Calculated properties

We ran hybrid DFT (HSE06) on tetragonal Zr2Si (No. 140) (+1.5% [001] uniaxial strain) and found that its computed band gap is 0.00 eV. In the lab, unstrained Zr2Si (tetragonal, I4/mcm) shows a band gap of 0 eV (metallic, no gap).
We ran DFT (r2SCAN) on tetragonal Ti2TaBi (No. 123) and found that its unit cell dimension a is 3.505 angstrom, its c-axis length is 6.135 angstrom, its crystallographic density D_x is 10.70 g cm⁻³ and its average nearest-neighbor distance ⟨d_NN⟩ is 2.893 angstrom.
We ran DFT-PBEsol on tetragonal BeLi2Cl4 (No. 121) and found that its lowest Γ-point phonon frequency excluding acoustic modes (imaginary reported as negative) is 68.32 cm^-1, its orientationally averaged electronic relative permittivity ε_r,∞ is 2.571, its long-wavelength refractive index n_∞ averaged over polarisation directions is 1.603 and its birefringence Δn (n_e − n_o) is 0.007.
When tetragonal NbRhPdPt (No. 119) is calculated with DFT (r2SCAN), the modulus of elasticity in shear is 104 GPa, the tensile modulus is 274 GPa, the ν is 0.32, the crystallographic density D_x is 13.6 g cm⁻³, the modulus of hydrostatic compression is 252 GPa and the universal anisotropy factor A_U is 0.85.
When orthorhombic Ti3Pd4Al (No. 51) is calculated with DFT (r2SCAN), the distance between the nearest titanium and palladium atoms is 2.70 angstrom and the distance between the nearest palladium and aluminum atoms is 2.73 angstrom.
We ran r2SCAN+rVV10 on tetragonal Al2SeS2 (No. 109) and found that its hole effective mass in the ab plane is 2.1 mₑ and its m_h* along c is 9.8 mₑ.
We ran DFT (r2SCAN) on Al19Co56Ga14Zr11 glass (remark: a learned potential made the glass) and found that its isochoric specific heat capacity from harmonic phonons at 100 K is 0.239 J/g·K, its isochoric specific heat capacity from harmonic phonons at 150 K is 0.318 J/g·K, its isochoric specific heat capacity from harmonic phonons at 200 K is 0.359 J/g·K, its isochoric specific heat capacity from harmonic phonons at 250 K is 0.382 J/g·K, its isochoric specific heat capacity from harmonic phonons at 300 K is 0.396 J/g·K and its isochoric specific heat capacity from harmonic phonons at 400 K is 0.410 J/g·K.
When hexagonal LaCu2Si (No. 194) is calculated with DFT (r2SCAN), the Im ε_inter at ħω = 3 eV is 7.4 and the Im ε_inter at ħω = 5 eV is 7.6.
We ran r2SCAN+SOC on monoclinic LiScAs2O7 (No. 5) and found that its spin-orbit-induced spin splitting in the valence band is 0.00 meV and its spin splitting Δ_CB is 0.00 meV.
When β-BaMo2TeO9 is calculated with DFT (r2SCAN), the E above hull is 4 meV atom⁻¹, the energy of cohesion is 5.32 eV per atom, the crystallographic density D_x is 5.41 g cm⁻³ and the formation energy with SOC is -2.149 eV per atom.
We ran r2SCAN+U on triclinic VOF2 (No. 1) and found that its effective mass of electrons is 13.00 mₑ.
We ran DFT (r2SCAN) on amorphous Ni55Ta20Si15Al10 (remark: a learned potential made the glass; this method failed its lab check) and found that its κ_e + κ_L at 600 K is 8.35 W/mK.